DFT results

LiAgSO₄ (space group I4̄) by HSEsol -> calculated band gap 4.60 eV